DFT results

Task: estimate the PBEsol result for Cs$_{2}$SI$_{4}$Br$_{2}$ (I4/mmm).
Answer: K$_{0}$ 12 GPa

Task: estimate the r²SCAN result for BaBiO$_{3}$ (Imma).
Answer: size of the Bi NMR quadrupolar coupling C$_{Q}$ 16.5 MHz and max. NQR freq. (Bi) 2.75 MHz

Q: What does r²SCAN give for Rh$_{3}$Ga (Imm2)?
A: The Rh 4d contribution to N(E$_{F}$) in states per eV per Rh atom is 1.15, the Ga 4s contribution to N(E$_{F}$) in states per eV per Ga atom is 0.12 and the Ga 4p contribution to N(E$_{F}$) in states per eV per Ga atom is 0.17.

Task: estimate the PBEsol result for W5Nb3 (Pm).
Answer: resistivity ρ at 300 K 47.6 uOhm cm

Q: What does r²SCAN give for CeNiSb$_{2}$ (P2$_{1}$/m)?
A: The volumetric mass density is 7.75 g/cm³.

Task: estimate the HSE06 result for BaZnMnSe$_{3}$ (Cmcm).
Answer: computed smallest direct gap 2.36 eV

Q: What does r²SCAN give for Y$_{3}$AlS$_{6}$ (Cmc2$_{1}$)?
A: The n$_{a}$ is 2.403, the refractive index for light polarized along the b axis is 2.356 and the refractive index n$_{c}$ (E ∥ c) is 2.393.

Task: estimate the HSE06+D3(BJ) result for ZnBiI (Cmcm).
Answer: computed band gap 0.55 eV

Task: estimate the r²SCAN result for Ta$_{4}$Pd (Fmmm).
Answer: K$_{0}$ 206 GPa

Task: estimate the r²SCAN result for CrB-type YGe (for T = 600 K).
Answer: percentage ratio of third-order to harmonic forces under classical thermal sampling 21, four-phonon percentage of the total scattering rate of heat-carrying phonons 28 and percentage contribution of tunneling to thermal conductivity 2

Q: What does r2SCAN+rVV10 give for BaYSe$_{2}$ (R$\bar{3}$m)?
A: The elastic stiffness constant C$_{11}$ is 102 GPa, the elastic stiffness constant C$_{12}$ is 28.6 GPa, the elastic stiffness constant C$_{13}$ is 47.5 GPa, the elastic stiffness constant C$_{33}$ is 98.8 GPa, the elastic stiffness constant C$_{44}$ is 53.4 GPa and the elastic stiffness constant C$_{14}$ is 21.0 GPa.

Task: estimate the r2SCAN + spin-orbit coupling result for Co3Ni2Rh2 (C2/m).
Answer: Ni orbital moment for magnetization along the b axis 0.051 μ_B

Task: estimate the PBEsol result for Ti3C2Ge (P63/mmc).
Answer: atomic volume 12.0 Å³ per atom

Task: estimate the r²SCAN result for Ag$_{2}$PbSiF$_{8}$ (P2/m).
Answer: hole effective mass along [010] 7.4 mₑ and hole effective mass m$_{h}$* at 7° from [001] 15 mₑ

Q: What does r²SCAN give for Ca$_{3}$Ni$_{7}$B$_{2}$ (R$\bar{3}$m)?
A: The K$_{0}$ is 114 GPa.

Task: estimate the HSE06 result for InAuNiSn (P3m1) (+0.75% (11$\bar{2}$0) biaxial strain) (remark: doubtful).
Answer: E$_{strain}$ 0.912 meV per atom

Q: What does HSE06 give for Cs$_{8}$Ta$_{6}$O$_{19}$ (I4/m)?
A: The computed smallest direct gap is 5.03 eV, the computed band gap in the presence of spin-orbit coupling is 5.02 eV and the computed minimum direct band gap with spin-orbit coupling is 5.02 eV.

Task: estimate the r2SCAN+SOC result for HfMo$_{2}$N$_{2}$ (Immm).
Answer: atomic volume 11.9 Å³ per atom

Task: estimate the r2SCAN+rVV10 result for RbBCl$_{3}$ (Pnnm).
Answer: splitting of the top two valence bands 0.00 eV

Task: estimate the r2SCAN + spin-orbit coupling result for CoNiPt$_{2}$ (P4/mmm).
Answer: magnetic polarization J (spin only) 0.83 T

Q: What does r²SCAN give for MgZn$_{2}$Al$_{3}$ (Immm)?
A: The shear modulus of elasticity is 30.1 GPa, the elastic modulus (E) is 79.3 GPa, the lateral contraction ratio ν is 0.32, the volumetric mass density is 3.81 g/cm³, the hydrostatic bulk modulus is 72.6 GPa and the universal elastic anisotropy index is 0.74.

Task: estimate the r2SCAN+rVV10 result for C$_{6}$H$_{12}$FeN$_{8}$O$_{8}$ (P$\bar{1}$).
Answer: elastic stiffness constant C$_{24}$ 1.0 GPa, elastic stiffness constant C$_{25}$ 4.0 GPa, elastic stiffness constant C$_{26}$ -29.4 GPa, elastic stiffness constant C$_{34}$ 6.2 GPa, elastic stiffness constant C$_{35}$ 12.5 GPa and elastic stiffness constant C$_{36}$ 4.1 GPa

Task: estimate the r2SCAN+rVV10 with HSE06 band edges result for the Te$_{\mathrm{Cd}}$ defect in ordered Mg$_{0.75}$Cd$_{0.25}$Te (P$\bar{4}$m2).
Answer: unpaired electron count at charge +2 0.00, unpaired electron count at charge +1 1, unpaired electron count at charge 0 0.00, unpaired electron count at charge -1 1 and unpaired electron count at charge -2 0.00

Task: estimate the r²SCAN result for PtIn$_{2}$ on top of diamond (111).
Answer: interfacial energy γ 4.39 J/m2

Q: What does r²SCAN give for Y$_{2}$AgAl (P4/mmm)?
A: The shear modulus of elasticity is 36.0 GPa, the elastic modulus (E) is 91.9 GPa, the lateral contraction ratio ν is 0.28, the volumetric mass density is 5.46 g/cm³, the hydrostatic bulk modulus is 68.4 GPa and the universal elastic anisotropy index is 0.69.

Task: estimate the r²SCAN result for TlCuPO$_{4}$ (C2/c).
Answer: elastic stiffness constant C$_{11}$ 44.9 GPa, elastic stiffness constant C$_{12}$ 36.0 GPa, elastic stiffness constant C$_{13}$ 9.0 GPa, elastic stiffness constant C$_{22}$ 98.9 GPa, elastic stiffness constant C$_{23}$ 28.1 GPa and elastic stiffness constant C$_{33}$ 38.8 GPa

Q: What does r²SCAN give for KCuZrS3 (Cmcm)?
A: The a-axis hole effective mass is 0.31 mₑ, the effective hole mass along the crystallographic c axis is 0.88 mₑ and the hole effective mass along [010] is 21 mₑ.

Q: What does r²SCAN give for Bi$_{4}$Ru$_{2}$O$_{11}$ (P$\bar{1}$)?
A: The per-atom electron population of the occupied O(2p) states is 4.9 and the oxygen 2p band centre (filled states only, valence band top at zero) is -3.45 eV.

Q: What does r2SCAN+U give for Cu$_{2}$FeSbO$_{6}$ (P1)?
A: The elastic stiffness constant C$_{45}$ is 3.3 GPa, the elastic stiffness constant C$_{46}$ is 10.7 GPa and the elastic stiffness constant C$_{56}$ is -6.3 GPa.

Task: estimate the r2SCAN+rVV10 result for L12 ScRh$_{3}$ (100) deposited on trigonal La$_{2}$O$_{3}$ (0001).
Answer: d$_{min}$ (film–substrate) 2.09 Å and interface dipole 1.77 eV

Q: What does r²SCAN give for Sc$_{4}$SnS$_{8}$ (C2/m)?
A: The total magnetic moment per atom is 0.00 Bohr magnetons per atom.

Task: estimate the HSE06 result for ScRhF$_{6}$ (R$\bar{3}$).
Answer: computed band gap 4.32 eV